Calculated properties

Crystal & Symmetry & Case & Theory & Result \\
\hline
rhombohedral Zr3O & R-3c, #167 & Bi-for-Zr substitution (Bi_{Zr}), 1/24 substitution & DFT-PBEsol & density of states within about 0.4 eV of the Fermi level 0.665 states/eV per atom \\
monoclinic Li2B2STe2Se & C2, #5 & - & DFT (r2SCAN) & energy of formation -0.51 eV per atom \\
monoclinic K6AgBr5 & C2/m, #12 & - & r2SCAN+rVV10 & field gradient Vzz (Ag) -0.067 ×10²¹ V/m²; field gradient's asymmetry (Ag) 0.06 \\
trigonal LaYAg2Sn2 & P3m1, #156 & - & DFT (r2SCAN) & volume 25.3 Å³ per atom \\
monoclinic Sr2EuReO6 & C2/m, #12 & - & DFT (r2SCAN) & net moment 0.80 μB per atom \\
monoclinic CaSb2F8 & C2/m, #12 & Ca_Sb + Sb_Ca antisite pair, charge: 0 & r2SCAN+rVV10 & energy to exchange two nearby atoms 1.05 eV \\
tetragonal NaLiCdTiO4 & I-4, #82 & - & DFT (r2SCAN) & volume 13.3 Å³ per atom \\
hexagonal Zr3Ti3Sn2Si & P-62m, #189 & - & DFT-PBEsol & density of states within about 0.2 eV of the Fermi level 0.539 states/eV per atom; shear modulus (Hill average) 69.79 GPa; Young's modulus (Hill average) 176.6 GPa; elastic constant C11 218.4 GPa; elastic constant C12 74.76 GPa; elastic constant C13 95.79 GPa \\
orthorhombic La4Ir2Sn & Cmcm, #63 & - & DFT (r2SCAN) & colour CIELAB (L*) 75; colour CIELAB (a*) -3; colour CIELAB (b*) 1; colour CIELAB (C*) 3 \\
cubic PtS & Fm-3m, #225 & - & SevenNet-l3i5 (machine-learned potential) & longitudinal speed of sound in a polycrystal 3.625 km/s; transverse speed of sound in a polycrystal 1.093 km/s; elastic Debye temperature 145.5 K \\
orthorhombic MgHgS2 & Pna21, #33 & - & DFT (r2SCAN) & field gradient Vzz (Mg) 0.12 ×10²¹ V/m²; field gradient's asymmetry (Mg) 0.93; quadrupole coupling size (Mg) 0.579 MHz; highest NQR line (Mg) 0.155 MHz \\
CsNaAg2Po2 & P-3m1 & - & r2SCAN+rVV10 & energy of formation -0.56 eV per atom \\